Calculated properties

* Nb₂Si₂O₈(SO₄) in No. 9: r²SCAN dimensionless Fröhlich hole–phonon coupling constant 6.15, effective longitudinal optical phonon frequency 87 meV
* β-La₂WO₆: r²SCAN dimensionless Fröhlich hole–phonon coupling constant 9.06, effective longitudinal optical phonon frequency 61 meV
* Mg₃SeS₂ in No. 71: r²SCAN dimensionless Fröhlich hole–phonon coupling constant 2.65, polaron binding energy for holes 124 meV, effective longitudinal optical phonon frequency 45 meV
* Rb₂TiF₆ in No. 186: r²SCAN dimensionless Fröhlich hole–phonon coupling constant 21.6, effective longitudinal optical phonon frequency 35 meV
* Ta₂Ir₂InSb in No. 122: r²SCAN dimensionless Fröhlich hole–phonon coupling constant 0.301, polaron binding energy for holes 8.1 meV, polaron-renormalized hole effective mass 0.47 m_e, effective longitudinal optical phonon frequency 27 meV
* Nd₃TaO₇ in No. 20: r²SCAN dimensionless Fröhlich hole–phonon coupling constant 4.17, polaron binding energy for holes 303 meV, effective longitudinal optical phonon frequency 68 meV
* MoSeS in No. 187: r2SCAN+rVV10 and r2SCAN dimensionless Fröhlich hole–phonon coupling constant 0.023, polaron binding energy for holes 0.88 meV, polaron-renormalized hole effective mass 0.82 m_e
* KB₃SeO₇ in No. 14: r²SCAN dimensionless Fröhlich hole–phonon coupling constant 13.0, effective longitudinal optical phonon frequency 57 meV
* Ti₂Ni₂GaSb in No. 122: r²SCAN dimensionless Fröhlich hole–phonon coupling constant 0.305, polaron binding energy for holes 11 meV, effective longitudinal optical phonon frequency 37 meV
* ScSeS in P-1: r²SCAN dimensionless Fröhlich hole–phonon coupling constant 0.828, polaron binding energy for holes 29 meV, polaron-renormalized hole effective mass 0.47 m_e, effective longitudinal optical phonon frequency 35 meV
* Ag₃VTe₄ in No. 215: r2SCAN+rVV10 and r2SCAN dimensionless Fröhlich hole–phonon coupling constant 0.353, polaron binding energy for holes 3.9 meV, polaron-renormalized hole effective mass 0.56 m_e, effective longitudinal optical phonon frequency 11 meV
* VO2F in Cc: r²SCAN dimensionless Fröhlich hole–phonon coupling constant 3.90, polaron binding energy for holes 331 meV, polaron-renormalized hole effective mass 8.4 m_e, effective longitudinal optical phonon frequency 79 meV
* CaMgP₂Se₆ in No. 146: r2SCAN+rVV10 and r2SCAN dimensionless Fröhlich hole–phonon coupling constant 1.18, polaron binding energy for holes 40 meV, effective longitudinal optical phonon frequency 33 meV
* PbBi₂Nb₂O₉ in No. 36: r²SCAN dimensionless Fröhlich hole–phonon coupling constant 3.82, polaron binding energy for holes 236 meV, effective longitudinal optical phonon frequency 59 meV